DFT results

formula	symmetry	case	method	result	experiment
rhombohedral ordered Cs₀.₅K₀.₅H	R3m, #160	with the lattice vectors of RbKH₂	HSE06+BSE	electron–hole binding energy of the lowest direct excitonic state 0.606 eV; lowest bright exciton energy 3.073 eV; BSE refractive index at 589 nm 2.061	-
monoclinic ScKS₂O₈	C2/m, #12	-	HSE06+BSE	electron–hole binding energy of the lowest direct excitonic state 1.815 eV; lowest bright exciton energy 4.819 eV; absorption edge at α = 10 μm⁻¹ 4.834 eV; optical reflectance for 589 nm light 6.243 %; n(589 nm) 1.666	ScKS2O8 (phase not stated): refractive index = 1.528 (single crystal, at 589 nm, in the basal plane, crystals regarded as uniaxial positive)